First-principles data

## Sr2GaBiP in P21/m, monoclinic
r2SCAN+rVV10 results
Sr 4d PDOS at EF (states/eV/Sr atom): 0.35
Ga 4s PDOS at EF (states/eV/Ga atom): 0.12
Ga 4p PDOS at EF (states/eV/Ga atom): 0.49
Bi 6s PDOS at EF (states/eV/Bi atom): 0.034
Bi 6p PDOS at EF (states/eV/Bi atom): 0.35
P 3p PDOS at EF (states/eV/P atom): 0.22

## HgTl2S in R3m, rhombohedral
r2SCAN+rVV10 results
Hg 5d PDOS at EF (states/eV/Hg atom): 0.001
Tl 6s PDOS at EF (states/eV/Tl atom): 0.022
Tl 6p PDOS at EF (states/eV/Tl atom): 0.11
S 3p PDOS at EF (states/eV/S atom): 0.055